DFT results

crystal; space group; method; remark; result
Sr2Y3Sn4; No. 14; r²SCAN; -; magnetic moment 0.92 μB/formula unit
CaTi2Au3; No. 123; PBEsol; another spin order may be lower; magnetic moment 1.34 μB per formula unit
Mo2Co; No. 225; r²SCAN; "not the ground state; doubtful"; magnetic moment per formula unit 1.55 μB
YZrNi2; Pmmn; r²SCAN; -; magnetic moment 0.00 μB/formula unit
EuCu2Ge2; Fmmm; r²SCAN; another spin order may be lower; magnetic moment 6.75 μB per formula unit
Ni2HfSi; Pnma; r²SCAN; -; total magnetic moment per formula unit 0.00 μB
NaZnBi; No. 216; r²SCAN+rVV10; -; magnetic moment 0.00 μB per formula unit
barium tungstate; No. 141; r²SCAN; -; total spin moment per formula unit 0.00 μB